First-principles data

tetragonal CdZnTe2 (100) [zincblende (110)] grown on cubic Cu3VS4 (110); r2SCAN+rVV10; work of separation 0.672 J/m²; shortest interatomic distance across the interface 2.45 Å; interfacial dipole shift 0.318 eV
Pm-3m Ca3BiN(110) on Pmc21 ScAlN2(010) [wurtzite (10-10)], fit 2; r2SCAN+rVV10; work of separation 1.26 J/m²; shortest interatomic distance across the interface 2.47 Å; interfacial dipole shift -0.271 eV
cubic LaN (100) grown on rhombohedral Bi2Te2Se (0001); r2SCAN+rVV10; work of separation 0.57 J/m²; shortest interatomic distance across the interface 3.15 Å
layered LiNbO2 (0001) grown on trigonal Si3N4 (10-10); r2SCAN+rVV10; work of separation 2.24 J/m²; shortest interatomic distance across the interface 1.64 Å; interfacial dipole shift -1.98 eV
P4/mmm FePt(100) on C2/m Lu2Si2O7(110); r2SCAN+rVV10 (remark: this method failed a lab check: work of separation); work of separation 1.10 J/m²
F-43m GaSb(110) on R-3m KLaTe2(10-11); r2SCAN+rVV10; work of separation 0.314 J/m²; shortest interatomic distance across the interface 2.72 Å; interfacial dipole shift 0.988 eV
cubic DyH2 (111) grown on hexagonal LaCu2 (0001); r2SCAN+rVV10; work of separation 1.91 J/m²; shortest interatomic distance across the interface 1.70 Å; work function of the film minus that of the substrate -1.41 eV